Computed values

rhombohedral C2 Mo1 V1 (R-3m, rhombohedral) | SevenNet-l3i5 (machine-learned potential) | volume of the conventional unit cell (hexagonal axes): 117.5 Å³ | number of formula units Z: 3
tetragonal As1 Au2 Cs1 (P4_12_12, tetragonal) | DFT (r2SCAN) | unit cell volume: 573.0 Å³ | number of formula units Z: 4 | volume per atom: 35.81 Å³
trigonal Cd1 Mg2 S3 (P3m1, trigonal) | MACE-MPA-0 (machine-learned potential) | conventional cell volume (6 atoms): 145.3 Å³ | volume per atom: 24.22 Å³
hexagonal Al1 Cu1 (P6_3/mmc, hexagonal) | PET-OMat-S (machine-learned potential) | unit cell volume (Z = 2): 61.82 Å³
tetragonal Cu1 O6 Sn5 (P4mm, tetragonal) | PBE+D3(BJ) | unit cell volume: 200.8 Å³ | number of formula units Z: 1 | volume per atom: 16.73 Å³
tetragonal As1 Ba1 Be2 Sb1 (P4/mmm, tetragonal) | DFT-PBE | unit cell volume: 220.9 Å³ | number of atoms in the cell: 10
trigonal Al2 Ca1 Ge2 (P-3m1, trigonal) | DFT-PBE | volume of the conventional unit cell (5 atoms): 110.2 Å³
rhombohedral Cu1 La1 Li1 Pd1 (R3m, rhombohedral) | PET-OMat-S (machine-learned potential) | unit cell volume (hexagonal axes): 243.2 Å³ | number of atoms in the cell: 12 | volume per atom: 20.27 Å³
Ac6NiI10 (P-1) | r2SCAN+rVV10 | unit-cell volume (Z = 1): 766.4 Å³
orthorhombic Ag1 Al1 (Cmcm, orthorhombic) | HISS+SOC | cell volume V (Z = 4): 135.6 Å³
rhombohedral B1 Be7 P3 (R3m, rhombohedral) | DFT (r2SCAN) | unit cell volume (hexagonal axes, Z = 3): 368.3 Å³ | volume per atom: 11.16 Å³
Li2Pd2B (P4/mbm) | DFT (r2SCAN) | volume of the conventional unit cell (Z = 2): 134.4 Å³
orthorhombic Au1 Cu4 Mg3 Zn1 (Fmm2, orthorhombic) | hybrid DFT (HSE06) | unit cell volume (36 atoms): 547.7 Å³
orthorhombic B1 Pt1 (Fmmm, orthorhombic) | DFT (LDA) | conventional cell volume (16 atoms): 212.3 Å³
rhombohedral Cr3 Ni1 O6 (R-3, rhombohedral) | r2SCAN+U | unit cell volume (hexagonal axes, 60 atoms): 578.4 Å³
ordered Hf0.5Zr0.5O2 (P-4m2, tetragonal) | optB86b-vdW | cell volume V: 66.82 Å³ | number of atoms in the cell: 6
SrIr2SiAs (P4/mmm) | DFT (r2SCAN) | unit cell volume: 190.0 Å³ | number of formula units Z: 2 | volume per atom: 19.00 Å³
CsK2TlBr6 (R3) | r2SCAN+rVV10 | cell volume (hexagonal axes): 1185 Å³ | number of formula units Z: 3
alpha-BeO | TPSS | volume of the conventional unit cell (4 atoms): 27.91 Å³
monoclinic Ce1 Cl7 Tl3 (Cm, monoclinic) | r2SCAN+rVV10 | unit cell volume: 648.1 Å³ | number of formula units Z: 2 | volume per atom: 29.46 Å³
rhombohedral C2 Ti1 V1 (R-3m, rhombohedral) | DFT-PBEsol | unit cell volume (hexagonal axes): 112.0 Å³ | number of atoms in the cell: 12
tetragonal Ca2 Cs1 P2 Rb1 (P4mm, tetragonal) | PET-MAD-S 1.6 (machine-learned potential) | conventional cell volume (6 atoms): 203.2 Å³
rhombohedral Lu1 Na1 O2 (R-3m, rhombohedral) | MACE-MPA-0 (machine-learned potential) | unit cell volume (hexagonal axes): 159.7 Å³ | number of formula units Z: 3
HgCu4P2 (C2/m) | DFT-PBEsol | volume of the unit cell (14 atoms): 237.9 Å³
β-RbCrCl3 (C2/m, monoclinic) | MACE-MPA-0 (machine-learned potential) (remark: not the ground state) | unit cell volume (Z = 4): 571.4 Å³
PtInGa (F-43m) | DFT (r2SCAN) | unit cell volume: 237.4 Å³ | number of formula units Z: 4
orthorhombic Ga1 Hf1 N1 (Pma2, orthorhombic) | DFT (r2SCAN) | unit cell volume (78 atoms): 1101 Å³
Mg2C (Fm-3m) | DFT (r2SCAN) | cell volume V: 159.4 Å³ | number of atoms in the cell: 12 | volume per atom: 13.29 Å³
orthorhombic Cr2 Pd1 Rb2 Te4 (Fmmm, orthorhombic) | HSEsol | volume of the conventional unit cell (36 atoms): 1157 Å³
tetragonal Ag1 Pd2 Sn1 (P4mm, tetragonal) | PET-OMat-S (machine-learned potential) | unit cell volume (Z = 1): 71.62 Å³
monoclinic Cl1 F2 N1 O1 (P2_1/m, monoclinic) | r2SCAN+D4 | unit-cell volume: 161.5 Å³ | number of atoms in the cell: 10 | volume per atom: 16.15 Å³
tetragonal Co3 Ni1 Si8 (I4/mmm, tetragonal) | DFT-PBE | unit cell volume (24 atoms): 309.7 Å³